Calculated properties

rhombohedral PdVS₂ in R3m | r2SCAN | permittivity at 633 nm (ε1): 9.0 | permittivity at 633 nm (ε2): 14
tetragonal TiV₅Sn₂ in P4̄m2 | r2SCAN | permittivity at 633 nm (ε1): 6.1 | permittivity at 633 nm (ε2): 25
hexagonal Ti₃GeN₂ in P6₃/mmc | r2SCAN | permittivity at 633 nm (ε1): -13 | permittivity at 633 nm (ε2): 19
trigonal La₃Cu₂Zn₂P₄ in P3̄m1 | r2SCAN | permittivity at 633 nm (ε1): 7.9 | permittivity at 633 nm (ε2): 13
La2MnZnC in P4/mmm | r2SCAN | permittivity at 633 nm (ε1): -3.9 | permittivity at 633 nm (ε2): 16
tetragonal La₂RuPt₃Al₄ in P4̄m2 | r2SCAN | permittivity at 633 nm (ε1): -3.8 | permittivity at 633 nm (ε2): 18
trigonal Sc₃CNS in P3̄m1 | r2SCAN | permittivity at 633 nm (ε1): 6.2 | permittivity at 633 nm (ε2): 6.3
monoclinic Sc₆AuP₂Se₃ in C2/m | r2SCAN | permittivity at 633 nm (ε1): 1.2 | permittivity at 633 nm (ε2): 6.7
CrNi2Cu in P4/mmm | r2SCAN | permittivity at 633 nm (ε1): -13 | permittivity at 633 nm (ε2): 30
hexagonal HfSe in P6₃/mmc | r2SCAN | permittivity at 633 nm (ε1): 1.4 | permittivity at 633 nm (ε2): 17
WPd6Cu in P4/mmm | r2SCAN | permittivity at 633 nm (ε1): -7.7 | permittivity at 633 nm (ε2): 50
La2Pd4Al5 in Fmmm | r2SCAN | permittivity at 633 nm (ε1): -2.4 | permittivity at 633 nm (ε2): 17
tetragonal BaPd₂SnP in P4/nmm | r2SCAN | permittivity at 633 nm (ε1): -7.5 | permittivity at 633 nm (ε2): 11
trigonal Hf₃ZrSb₂P₂ in P3m1 | r2SCAN | permittivity at 633 nm (ε1): 3.3 | permittivity at 633 nm (ε2): 14
Heusler YPd₂Pb in Fm3̄m | r2SCAN | permittivity at 633 nm (ε1): -9.6 | permittivity at 633 nm (ε2): 11
hexagonal LaIn₂ in P6/mmm | r2SCAN | permittivity at 633 nm (ε1): -5.0 | permittivity at 633 nm (ε2): 20
orthorhombic HoNiGa₂ in Cmcm | r2SCAN | permittivity at 633 nm (ε1): -4.8 | permittivity at 633 nm (ε2): 24
GaAlBi in P-1 | r2SCAN | permittivity at 633 nm (ε1): -23 | permittivity at 633 nm (ε2): 34
tetragonal LaRh₄Zn₈ in I4/mmm | r2SCAN | permittivity at 633 nm (ε1): -3.5 | permittivity at 633 nm (ε2): 13
hexagonal IrNb₃S₆ in P6₃22 | r2SCAN | permittivity at 633 nm (ε1): 9.6 | permittivity at 633 nm (ε2): 14
orthorhombic RhGaAl₂ in Cmcm | r2SCAN | permittivity at 633 nm (ε1): 4.7 | permittivity at 633 nm (ε2): 23
tetragonal ZrMnCoP₂ in I4̄m2 | r2SCAN | permittivity at 633 nm (ε1): 4.0 | permittivity at 633 nm (ε2): 15
orthorhombic ordered Zr₀.₅Ti₀.₅ in Pmma | r2SCAN | permittivity at 633 nm (ε1): -0.12 | permittivity at 633 nm (ε2): 29
tetragonal NiAu₂Sn₂ in I4₁/amd | r2SCAN | permittivity at 633 nm (ε1): -13 | permittivity at 633 nm (ε2): 17
tetragonal Ag₂Au₂Sn in P4/mbm | r2SCAN | permittivity at 633 nm (ε1): -20 | permittivity at 633 nm (ε2): 13
tetragonal Y₂PdCu₃Ge₄ in P4̄m2 | r2SCAN | permittivity at 633 nm (ε1): -3.1 | permittivity at 633 nm (ε2): 16
tetragonal Ba₂Ag₃AuZn₄ in P4̄m2 | r2SCAN | permittivity at 633 nm (ε1): -9.8 | permittivity at 633 nm (ε2): 18
CaPd5Au2 in I4/mmm | r2SCAN | permittivity at 633 nm (ε1): -5.2 | permittivity at 633 nm (ε2): 15
Heusler Co₂MnSn | r2SCAN | permittivity at 633 nm (ε1): 15 | permittivity at 633 nm (ε2): 12
orthorhombic CaMg₅Ni₂ in Immm | r2SCAN | permittivity at 633 nm (ε1): -8.8 | permittivity at 633 nm (ε2): 18
hexagonal Y₃IrGa₃Ge₂ in P6̄2m | r2SCAN | permittivity at 633 nm (ε1): 11 | permittivity at 633 nm (ε2): 28
tetragonal Pd₁₂In₃Ge in P4/mmm | r2SCAN | permittivity at 633 nm (ε1): -11 | permittivity at 633 nm (ε2): 32